formula	symmetry	system	lab value	functional	result
rhombohedral CaMg3Bi3	R-3	-	-	r2SCAN+rVV10	intensity reflection coefficient at 450 nm 40 %; intensity reflection coefficient at 550 nm 29 %; intensity reflection coefficient at 633 nm 20 %; intensity reflection coefficient at 650 nm 20 %
Sr0.5Ba0.5Cu2Ga	R-3m	random alloy	-	r²SCAN	average volume per atom 22 Å³/atom
Fe15O16	P1	-	-	r2SCAN+U	45 component of the elastic stiffness tensor in Voigt notation 3.7 GPa; 46 component of the elastic stiffness tensor in Voigt notation 4.8 GPa; 56 component of the elastic stiffness tensor in Voigt notation 6.3 GPa
orthorhombic Sc2Si	Pnma	-	-	optB86b-vdW	magnetization M 0.0 Bohr magnetons per atom
Co	Fm-3m	-	Young's modulus 199.7 GPa (β (fcc), 298 K), Poisson's ratio 0.337 (β (fcc), 298 K), density 8.79 g/cm³ (cubic, X-ray), bulk modulus 187 GPa (fcc); Co (P63/mmc): shear modulus 76.532 GPa	r²SCAN	modulus of elasticity in shear 108 GPa; elastic modulus 276 GPa; Poisson's ratio (μ) 0.28; volumetric mass density 9.03 g/cm3; modulus of hydrostatic compression 213 GPa; universal elastic anisotropy (A_U) 1.6
Na3Ca3GaP4	P63mc	-	-	r²SCAN	electron Fröhlich coupling constant 0.945; polaron binding energy E_pol (electron) 34 meV; effective mass of the electron polaron 0.43 m0; Fröhlich coupling constant α for holes 1.17; hole polaron stabilization energy 42 meV; hole polaron effective mass 0.58 m0
Pb0.5Sr0.5ZrO3/Sr0.5Pb0.5Zr0.5Ti0.5O3 on BaSnO3(001)	-	-	-	a dielectric-dependent hybrid with spin–orbit coupling	band offset VBM(Sr0.5Pb0.5ZrO3) − VBM(Sr0.5Pb0.5Zr0.5Ti0.5O3) -0.040 eV; theoretical band gap E_g of Pb0.5Sr0.5ZrO3 4.332 eV; theoretical band gap E_g of Sr0.5Pb0.5Zr0.5Ti0.5O3 3.319 eV
tetragonal ordered Li2Ge0.5Si0.5VO5	P-4m2	-	-	r2SCAN+U	electron band mass 5.40 m0